DFT results

Within DFT-r2SCAN, Sc₃VNi₁₂ in P4/mmm is found to have a states at the Fermi level of 0.46 per eV per atom.

Tl₆IBr₅ in C2/m was studied in r2SCAN+rVV10 shifted to the HSE06 gap, where its refractive index at 589 nm (at 31° from a) equals 2.39, its refractive index at 589 nm (at 11° from c) equals 2.39 and its refractive index at 589 nm (along b) equals 2.40.

Mg₃SnO₅ in C2/m was studied in DFT-r2SCAN, where its volume equals 10.9 Å³ per atom.

Within DFT-HSE06, Ti₃MoNi₂ in P4/mmm is found to have a volume of 14.2 Å³ per atom.

Within HSE06+BSE, KYO₂ in P6₃/mmc is found to have a binding energy of the lowest direct exciton of 0.854 eV, an energy of the lowest bright exciton of 5.100 eV and a refractive index at 589 nm with excitons of 1.946.

Within DFT-r2SCAN, Gd₃Ni₁₃B₂ in P6/mmm is found to have a magnetisation of 0.98 T and a spin polarisation at Fermi level of 34 %.

Within r2SCAN with HSE06 band edges, a missing tin atom in TiSn₇O₁₆ in Immm (4i position, fractional coordinates 0, 0, 0.25) is found to have a zero phonon line (hole capture at charge -1) of 1.80 eV.

Y₅Bi₄Sb in I4/m was studied in r2SCAN+rVV10, where its shear modulus equals 37.6 GPa, its Young's modulus equals 93.7 GPa, its Poisson ratio equals 0.25, its density equals 7.55 g/cm³, its hydrostatic bulk modulus equals 61.4 GPa and its universal anisotropy index equals 1.1.

Within r2SCAN+rVV10, MnTiTe4 in P2/m is found to have a magnetisation of 0.23 T and a spin polarisation at Fermi level of 62 %.

Pd₄Ag in R3̄m (+2% [112̄0] uniaxial strain) was studied in DFT-PBEsol, where its volume equals 15.0 Å³ per atom.

Within r2SCAN+rVV10, Pb₂PuCl₈ in C2/m is found to have a calculated band gap of 1.06 eV.

Within r2SCAN+rVV10, Ba₂NiAuAs₂ in P6̄m2 is found to have a formation energy of -0.91 eV per atom.

Within r2SCAN+U, LaMnGeO5 in P-1 is found to have a shear modulus of 55.5 GPa, a Young's modulus of 145 GPa, a Poisson ratio of 0.31, a density of 5.64 g/cm³, a hydrostatic bulk modulus of 122 GPa and a universal anisotropy index of 0.56.

Te vacancy in BiTeI in P21/m (in equilibrium with the phases into which the crystal would decompose) was studied in r2SCAN+rVV10 with HSE06 band edges (remark: further charges may be stable), where its formation energy with Fermi level in mid gap equals 1.16 eV.

Within r2SCAN+rVV10, K₄Tb₃YS₈ in R3̄m is found to have an energy above hull of 0.0 meV/atom and a density of 3.96 g/cm³.

Within DFT-r2SCAN, Ge₂SnTiO₆ in Fm3̄m is found to have a formation energy of -1.62 eV per atom.